Mn3ReAl2 (Amm2) by r²SCAN -> unit-cell volume 145.3 Å³, number of formula units Z 2
orthorhombic Cl₃FFeTl₂ (Immm, #71) by HSE06 (remark: not the ground state) -> volume of the unit cell (Z = 2) 351.4 Å³, volume per atom 25.10 Å³
tetragonal F₄InOTa (P4/mmm, #123) by HSE06 -> cell volume 133.3 Å³, number of formula units Z 1
α-Na₃S₄Sb by AM05 -> unit-cell volume (16 atoms) 377.6 Å³, volume per atom 23.60 Å³
tetragonal O₆SnSr₂Ti (I4/m, #87) by MACE-MPA-0 (machine-learned potential) -> unit-cell volume 258.4 Å³, number of formula units Z 2
trigonal AsGa₄P₂Sb (P3m1, #156) by CAM-B3LYP -> volume of the conventional unit cell 183.8 Å³, number of formula units Z 1, volume per atom 22.97 Å³
cubic CaMg₂₆O₂₇ (Fm3̄m, #225) by r2SCAN+rVV10 -> conventional cell volume (216 atoms) 2033 Å³
hexagonal B₂V by r²SCAN -> volume of the unit cell (Z = 1) 23.28 Å³, volume per atom 7.760 Å³
orthorhombic CoRu₃ (Pmm2, #25) by LAK (remark: doubtful) -> cell volume 54.33 Å³, number of atoms in the cell 4
orthorhombic FeMgPt₂ (Pmmm, #47) by PET-OMat-S (machine-learned potential) -> cell volume 59.92 Å³, number of atoms in the cell 4, volume per atom 14.98 Å³
monoclinic AsCl₃Hg (P2₁/c, #14) by r2SCAN+rVV10 -> unit cell volume (Z = 4) 570.6 Å³, volume per atom 28.53 Å³
monoclinic Hf₃LuPd₄ (Cm, #8) by MACE-MPA-0 (machine-learned potential) -> unit cell volume (16 atoms) 308.5 Å³